When 1T-zirconium(IV) telluride (ZrTe2) is calculated with r²SCAN+rVV10, the specific heat capacity at 300 K is 0.214 J g⁻¹ K⁻¹ and the C_el is 0.3 J/(mol K).
When L12 TiPt₃ in Pm3̄m is calculated with r²SCAN, the specific heat capacity at 300 K is 0.156 J g⁻¹ K⁻¹ and the C_el is 1.2 J/(mol K).
We ran r²SCAN on Sc₃S in Cmcm and found that its specific heat capacity at 300 K is 0.573 J g⁻¹ K⁻¹ and its C_el is 2.0 J/(mol K).
We ran r²SCAN on Ti₃TaC₄ in Pm3̄m and found that its specific heat capacity at 300 K is 0.381 J g⁻¹ K⁻¹ and its C_el is 1.6 J/(mol K).